Calculated properties

compound; symmetry; case; functional; remark; result
Pt5Cu2Au; Pbam; -; DFT (r2SCAN); -; DOS at E_F with SOC 0.92 per eV per atom
In3AlO6; R-3; interstitial O; r²SCAN with HSE06 band edges; further charges may be stable; emission bandwidth at room temperature for electron capture by a center of charge +1 0.67 eV
Pm-3m HoHg(111) on Fm-3m Cu(111); -; -; r²SCAN+rVV10; -; "separation work 2.65 J/m2; minimum atom–atom distance between film and substrate 2.62 Å; ΔΦ (HoHg relative to Cu) -0.815 eV"
PdSiSe; Pca21; -; a fit to the RPA's screening (on r²SCAN's bands); -; inverse screening radius 1.34 Å⁻¹
CoGeS; P21; -; r²SCAN shifted to the HSE06 gap; -; "theoretical absorption onset energy minus bandgap 0.07 eV; direct absorption onset at α = 10 μm⁻¹ 1.28 eV; linear absorption coefficient (direct transitions, 589 nm) 44 per μm; theoretical maximum power conversion efficiency of a 0.5 μm thick solar cell from direct absorption 29.2 %"
Li2Ba4Cd3P6; Cmcm; -; hybrid DFT (HSE06); -; theoretical bandgap energy 1.09 eV
ordered Hf0.5Zr0.5O2; Pc; complex of Al substituting for Zr and Ga substituting for Hf, alloy with ordered site occupancy; hybrid DFT (HSE06); "some electrons of Al_Zr–Ga_Hf(-4) may be the host's own; the host may rearrange around Al_Zr–Ga_Hf(-4)"; "trap level E_t − E_v (2-/4-) 5.40 eV; trap depth E_c − E_t (2-/4-) 0.18 eV"
CsBi2Cl7; Cmmm; -; r²SCAN shifted to the HSE06 gap with spin–orbit coupling; -; "n (E ∥ a, λ = 589 nm) 2.34; real part of the refractive index for E ∥ b at 589 nm 2.52; refractive index n_c at 589 nm 3.06"
InBi (indium monobismuthide); P4/nmm; -; r²SCAN+rVV10; -; "density ρ 8.82 g/cc; cohesive energy per atom 2.62 eV atom⁻¹; density of states at the Fermi energy 0.233 per eV per atom"
SrY2S4; Pnma; -; DFT (r2SCAN); -; "ratio of bulk modulus to shear modulus 1.86; longitudinal elastic wave velocity (v_l) 5.36 km/s; S-wave velocity V_S 3.00 km/s; Debye sound velocity v_D 3.34 km/s; Debye temperature θ_D 341 K; κ_min 0.75 W m⁻¹ K⁻¹"
Ca2Mg2As3; C2/m; -; DFT (r2SCAN); -; "elastic tensor component C44 36.6 GPa; elastic tensor component C55 35.0 GPa; elastic tensor component C66 26.4 GPa; elastic tensor component C15 -7.4 GPa; elastic tensor component C25 1.1 GPa; elastic tensor component C35 -9.2 GPa"
Y3Tl5; Cmcm; -; DFT (r2SCAN); -; theoretical band gap including spin-orbit coupling 0.00 eV
Bi3Al5O12; Ia-3d; -; r²SCAN shifted to the HSE06 gap with spin–orbit coupling; -; "direct absorption onset at α = 10 μm⁻¹ 4.16 eV; linear absorption coefficient (direct transitions, 589 nm) 0.00 per μm; theoretical maximum power conversion efficiency of a 0.5 μm thick solar cell from direct absorption 0.0 %"
Hf2CoCuGe2; P3m1; -; DFT (r2SCAN); -; "interband imaginary permittivity ε″ at 3 eV 17; interband imaginary permittivity ε″ at 5 eV 12"
Na4RuO4; P-1; -; DFT (r2SCAN); -; average volume per atom 14.0 Å³ per atom
EuPdPtAl2; P4/nmm; -; DFT (r2SCAN); -; "magnitude of the Pd quadrupole coupling constant 119 MHz; Pd NQR frequency ν_NQR (highest line) 35.5 MHz"